Simulation summary

Calculations on Ca2Sr (Immm) with r2SCAN yield an elastic tensor component C11 of 29.5 GPa, an elastic tensor component C12 of 14.3 GPa, an elastic tensor component C13 of 2.8 GPa, an elastic tensor component C22 of 19.8 GPa, an elastic tensor component C23 of 13.5 GPa and an elastic tensor component C33 of 29.8 GPa.